Calculated properties

* ZnInON [Pca2_1, no. 29]: r2SCAN volume of the conventional unit cell 218.9 Å³, number of formula units Z 4
* MgAuGa [P-62m, no. 189]: r2SCAN conventional cell volume 159.1 Å³, number of atoms in the cell 9
* BaSrBeAs2 [Cmc2_1, no. 36]: HSE12s+SOC cell volume 577.2 Å³, number of atoms in the cell 20
* GaAlS2 [Pnma, no. 62]: PBEsol unit cell volume (16 atoms) 329.3 Å³, volume per atom 20.58 Å³
* KVO3 [Pbcm, no. 57]: LDA cell volume (20 atoms) 287.8 Å³, volume per atom 14.39 Å³
* Na5LaSe4 [I222, no. 23]: r2SCAN+rVV10 unit cell volume (20 atoms) 586.8 Å³
* ScZrZn [P4/nmm, no. 129]: LDA volume of the unit cell (Z = 2) 114.8 Å³
* Y2ScRh3Ni3In3 [Imm2, no. 44]: HSE06 cell volume 408.1 Å³, number of formula units Z 2